Computed values

| formula | symmetry | case | method | result |
|---|---|---|---|---|
| triclinic C₂H₄CdN₈O₂ | P-1 | oxygen vacancy (V_O), site 2i at 0.15 0.42 0.7, in equilibrium with the phases into which the crystal would decompose | r2SCAN+rVV10 with HSE06 band edges | formation energy with Fermi level at valence band top (charge +2) -1.95 eV; formation energy with Fermi level at valence band top (charge +1) 0.36 eV; formation energy with Fermi level at valence band top (charge 0) 1.32 eV |
| skutterudite IrP₃ | - | oxygen-on-phosphorus substitution (O_P), in the growth that favours it most | r2SCAN with HSE06 band edges | formation energy with Fermi level at valence band top (charge 0) 2.39 eV; formation energy with Fermi level at valence band top (charge -1) 2.51 eV; formation energy with Fermi level at valence band top (charge -2) 3.37 eV; formation energy with Fermi level at valence band top (charge -3) 4.43 eV |
| monoclinic Cu₂HgSiTe₃S | Cm | lanthanum-on-mercury substitution (La_Hg), in the growth that favours it most | r2SCAN+rVV10 with HSE06 band edges | formation energy with Fermi level at valence band top (charge +1) 1.42 eV; formation energy with Fermi level at valence band top (charge 0) 2.19 eV |
| Cs2Sn(NH2)6 | P-3 | Sb on Sn's site, in equilibrium with the phases into which the crystal would decompose | r2SCAN+rVV10 with HSE06 band edges | formation energy with Fermi level at valence band top (charge +1) -1.00 eV; formation energy with Fermi level at valence band top (charge -1) 5.61 eV |